| Crystal | Space group | Theory | Tc with μ* = 0.10 [K] | Tc with μ* = 0.16 [K] |
|---|---|---|---|---|
| AgPtMg2 | Fm-3m | PBEsol + SOC | 0.00 | 0.00 |